Simulation summary

ZnBe3Se4 (R3m), (11-20) surface | G₀W₀@r2SCAN, with the vacuum from r2SCAN | surface ionisation energy by G0W0: 6.71 eV | surface electron affinity by G0W0: 3.00 eV